Calculated properties

AlBS4 (C2/m) by DFT-r2SCAN -> magnetic moment 0.00 μB per formula unit